amorphous SiO2/largely crystalline HfO2 with an oxide layer of 75% Ta and 25% Sn by r2SCAN meta-GGA (remark: a learned potential made the glass) => Vth change -0.155 V, thickness increment Δt 3.197 Å, energy per cation relative to the crystalline oxide 0.345 eV
amorphous SiO2/largely crystalline HfO2 with an oxide layer of 75% Ti and 25% In by r2SCAN meta-GGA (remark: a learned potential made the glass) => Vth change -0.133 V, thickness increment Δt 2.465 Å, energy per cation relative to the crystalline oxide 0.230 eV
a-SiO2/largely crystalline HfO2 with a layer of (Ga,In)O_x, Ga:In = 50:50 by r2SCAN meta-GGA (remark: a learned potential made the glass) => Vth change -0.091 V, thickness increment Δt 2.181 Å, energy per cation relative to the crystalline oxide 0.362 eV
a-SiO2/largely crystalline HfO2 with a layer of (Li,Mo)O_x, Li:Mo = 75:25 by r2SCAN meta-GGA (remark: a learned potential made the glass) => Vth change -0.818 V, thickness increment Δt 1.797 Å, energy per cation relative to the crystalline oxide -0.535 eV